Simulation summary

r²SCAN with HSE06 band edges gives the O vacancy in Cu2BiLaO2Se2 in P4mm, tetragonal (in the growth that favours it most) (remark: further charges may be stable) a defect formation enthalpy with the Fermi energy at midgap of 1.90 eV.
r²SCAN with HSE06 band edges predicts that a Cl-on-O substitution in Al4BaO7 in Pnma, orthorhombic (site 8d at 0.11 0.61 0.65, in the growth that favours it most) (remark: further charges may be stable) has a defect formation enthalpy with the Fermi energy at midgap of 0.10 eV.
r²SCAN with HSE06 band edges predicts that a Si-on-Al substitution in AlHg2AgS4 in I-42m, tetragonal (in the growth that favours it most) has a defect formation enthalpy with the Fermi energy at midgap of -0.37 eV.
r²SCAN+rVV10 with HSE06 band edges predicts that a Zr-on-Hf substitution in HfS2 in R-3m, rhombohedral (in the growth that favours it most) has a defect formation enthalpy with the Fermi energy at midgap of 0.11 eV.
r²SCAN with HSE06 band edges predicts that Mg vacancy in Mg2InPN4 in Pmn21 (in equilibrium with the phases into which the crystal would decompose) has a defect formation enthalpy with the Fermi energy at midgap of 3.77 eV.
r²SCAN+rVV10 with HSE06 band edges gives a B-on-Sn substitution in cubic antiperovskite SnSr3O (in the growth that favours it most) a defect formation enthalpy with the Fermi energy at midgap of 3.03 eV.
r²SCAN+rVV10 with HSE06 band edges gives an Al-on-Sb substitution in Sb2Te3 in C2/m, monoclinic (site 4i at 0.24 0 0.68, in the growth that favours it most) (remark: further charges may be stable) a defect formation enthalpy with the Fermi energy at midgap of 0.21 eV.
r²SCAN+rVV10 with HSE06 band edges gives Cs vacancy in CsLiHgTe2 in I-4m2 (in the growth that favours it most) a defect formation enthalpy with the Fermi energy at midgap of 0.51 eV.
r²SCAN with HSE06 band edges predicts that an O-on-Br substitution in CdBiS2Br in C2/m, monoclinic (in the growth that favours it most) has a defect formation enthalpy with the Fermi energy at midgap of 1.62 eV.
r²SCAN with HSE06 band edges predicts that the H interstitial in FeSi4P4 in P1, triclinic (in the growth that favours it most) has a defect formation enthalpy with the Fermi energy at midgap of 1.04 eV.
r²SCAN+rVV10 with HSE06 band edges predicts that a Tb-on-Ge substitution in Ge3SeS2 in P2_1/m, monoclinic (site 2e at 0.12 0.25 0.15, in the growth that favours it most) has a defect formation enthalpy with the Fermi energy at midgap of 1.14 eV.
r²SCAN+rVV10 with HSE06 band edges predicts that the Sb self-interstitial in BiSbTe3 in P2/m, monoclinic (in the growth that favours it most) (remark: further charges may be stable) has a defect formation enthalpy with the Fermi energy at midgap of 1.58 eV.
r²SCAN with HSE06 band edges gives an Al antisite on the Y site in Al3YN4 in Cm, monoclinic (in the growth that favours it most) (remark: Its formation energy is below zero at every Fermi level, so either the crystal takes up this defect in bulk, or a competing phase that would limit it isn't listed) a defect formation enthalpy with the Fermi energy at midgap of -2.12 eV.
r²SCAN with HSE06 band edges predicts that the O vacancy in NbLi7O6 in R3, rhombohedral (site 9b at 0.05 0.68 0.1, in the growth that favours it most) (remark: The perfect crystal gains by a distortion that a defect or a carrier set off in another calculation, so it is probably unstable at 0 K, and these numbers are for the undistorted form) has a defect formation enthalpy with the Fermi energy at midgap of 0.11 eV.
r²SCAN with HSE06 band edges predicts that the Cr interstitial in cubic Sc2O3 (in the growth that favours it most) (remark: further charges may be stable) has a defect formation enthalpy with the Fermi energy at midgap of 1.77 eV.
r²SCAN with HSE06 band edges gives interstitial O in MgO in Fm-3m (in the growth that favours it most) (remark: further charges may be stable) a defect formation enthalpy with the Fermi energy at midgap of 3.76 eV.